Within r2SCAN+rVV10, C15H9N3O2 [P-1] is found to have an electron mass 9° off the [011] direction of 2.5 m_0, an electron effective mass at 28° from the normal to the bc plane of 5.5 m_0 and an electron mass 24° off the [11$\bar{1}$] direction of 20 m_0. Interstitial oxygen in Nb$_2$O$_{15}$P$_4$ [P2$_1$] (in the growth regime where the defect forms most readily) was studied in r2SCAN with HSE06 band edges (remark: further charges may be stable), where its defect formation energy at mid-gap equals 1.77 eV.